Simulation summary

When Al3W4B4 [No. 71] is calculated with PBEsol, the unit cell volume is 247.7 Å³, the number of formula units Z is 2 and the volume per atom is 11.26 Å³.

When In5NP4 [R3m] is calculated with PET-OMAD-S+D3(BJ) (machine-learned potential), the unit cell volume (hexagonal axes) is 680.7 Å³ and the number of formula units Z is 3.

When Sc2MgGeO6 [No. 123] is calculated with MACE-MPA-0 (machine-learned potential), the unit cell volume (Z = 1) is 105.1 Å³.

We ran r2SCAN on CdK4AsP [No. 160] and found that its unit cell volume (hexagonal axes) is 782.3 Å³, its number of formula units Z is 3 and its volume per atom is 37.25 Å³.

We ran r²SCAN+rVV10 on carbon diselenide (CSe2) [No. 136] and found that its unit cell volume is 179.6 Å³ and its number of atoms in the cell is 6.

When V4C2AsSe [No. 187] is calculated with BEEF-vdW, the unit cell volume is 97.23 Å³, the number of atoms in the cell is 8 and the volume per atom is 12.15 Å³.

When Al5CuNi2 [No. 160] is calculated with MACE-MPA-0 (machine-learned potential), the unit cell volume (hexagonal axes, Z = 3) is 335.8 Å³.

When CuIrN4 [No. 65] is calculated with HISS, the unit cell volume is 119.3 Å³ and the number of atoms in the cell is 12.

We ran r2SCAN on Li4TeS3 [No. 1] and found that its unit cell volume is 162.8 Å³ and its number of atoms in the cell is 8.

When TaICl3 [Immm] is calculated with r²SCAN+rVV10, the unit cell volume (20 atoms) is 559.2 Å³ and the volume per atom is 27.96 Å³.

When SnZrCd2O6 [No. 146] is calculated with r2SCAN, the unit cell volume (hexagonal axes, 30 atoms) is 380.4 Å³ and the volume per atom is 12.68 Å³.

We ran rVV10 on C12H8AgN5Te3 [C2] (remark: doubtful: the cell isn't fully relaxed) and found that its unit cell volume (Z = 2) is 838.9 Å³.